First-principles data

- MoNiIr (space group P2₁/m): r²SCAN interband ε_2 at 0.5 eV 78, interband ε_2 at 0.75 eV 62, interband ε_2 at 1 eV 50, interband ε_2 at 1.25 eV 49, interband ε_2 at 1.5 eV 46, interband ε_2 at 2 eV 40
- Nb₂PdPt₉ (space group P4/mmm): r²SCAN interband ε_2 at 0.5 eV 50, interband ε_2 at 0.75 eV 51, interband ε_2 at 1 eV 57, interband ε_2 at 1.25 eV 59, interband ε_2 at 1.5 eV 50, interband ε_2 at 2 eV 40
- YZr₃N₄ (space group Pm3̄m): r²SCAN interband ε_2 at 3 eV 1.4, interband ε_2 at 5 eV 5.2
- HfMn₂B₂ (space group I4/mmm): r²SCAN interband ε_2 at 3 eV 20, interband ε_2 at 5 eV 7.6
- D019 MoRh₃: r²SCAN interband ε_2 at 3 eV 36, interband ε_2 at 5 eV 8.1
- YCuGa (space group P63/mmc): r²SCAN interband ε_2 at 0.5 eV 48, interband ε_2 at 0.75 eV 40, interband ε_2 at 1 eV 22, interband ε_2 at 1.25 eV 14, interband ε_2 at 1.5 eV 18, interband ε_2 at 2 eV 9.3
- Y₂Pt₄Zn₃ (space group Cmce): r²SCAN interband ε_2 at 3 eV 14, interband ε_2 at 5 eV 6.7
- NbGaSb (space group P4/nmm): r²SCAN interband ε_2 at 0.5 eV 24, interband ε_2 at 0.75 eV 25, interband ε_2 at 1 eV 23, interband ε_2 at 1.25 eV 17, interband ε_2 at 1.5 eV 16, interband ε_2 at 2 eV 11